Computed values

When orthorhombic mercuric oxide (for T = 300 K) is calculated with r2SCAN+rVV10, the median speed (heat carriers along the worst direction) is 0.92 km/s and the median lifetime (heat carriers along the worst direction) is 6.8 ps.